Simulation summary

Compound	Symmetry	Functional	Result
HfCo6Ga6	Immm	DFT (r2SCAN)	volume of the unit cell (26 atoms) 345.0 Å³; volume per atom 13.27 Å³
HgO (mercury oxide)	F-43m	DFT (LDA)	unit cell volume (8 atoms) 137.2 Å³; volume per atom 17.15 Å³
zinc-blende mercury(II) selenide	-	DFT (PBEsol)	unit cell volume (8 atoms) 236.2 Å³; volume per atom 29.52 Å³
InB3Sb2As2	Amm2	DFT (r2SCAN)	volume of the conventional unit cell (16 atoms) 311.9 Å³